Calculated properties

CaUO4 in R-3m by r²SCAN+U => magnetic moment 0.00 μB/formula unit
BaCe2O4 in Cmcm by DFT (r2SCAN) (remark: the magnetic order is undecided) => M_tot per f.u. 0.00 μB
3R-silver nickelate in R-3m by WC => magnetic moment per formula unit 0.86 μB
Co4Pt3 in I4/mmm by DFT (PBEsol) => net magnetic moment 7.86 μB/formula unit
MgMnP2O6 in P312 by r²SCAN+U => M_tot per f.u. 0.00 μB
Cs3Lu7Se12 in Pnnm by r²SCAN+rVV10 => total magnetic moment 0.00 μB per formula unit
CuCo2O4 (copper cobaltite) in I4_1/amd by DFT (r2SCAN) => magnetic moment per formula unit 0.00 μB
B20 FeGe in P213 by AM05 => net moment per formula unit 1.01 μB
Ba3CrO6 in Cmc2_1 by hybrid DFT (HSE06) => net magnetic moment 0.00 μB/formula unit
SrPd2Tl2 in Pnma by DFT (r2SCAN) => net moment per formula unit 0.00 μB
Tl2TeO3 in P21/c by DFT (r2SCAN) => net moment 0.00 μB/formula unit
AsN9 in P2_1/c by HSE06+D3 => total magnetic moment per formula unit 0.00 μB